Holes in ZnAuF5 in P-1 was studied in r2SCAN + SOC, where its S (600 K, doping 1e+18 cm⁻³) equals 763 μV/K, its S (600 K, doping 1e+19 cm⁻³) equals 564 μV/K, its S (600 K, doping 1e+20 cm⁻³) equals 367 μV/K and its S (600 K, doping 1e+21 cm⁻³) equals 175 μV/K. Within r2SCAN+rVV10, BiSb3Se6 in P2_1/m is found to have an incompressibility of 30 GPa. MgCd3Se3Te in P3m1 (with the lattice vectors of MgZn3Se3Te) was studied in PBEsol, where its calculated bandgap equals 0.42 eV. CTe2 in Pbcn was studied in rev-vdW-DF2, where its E − E(Pa-3) equals -2.03 meV per atom.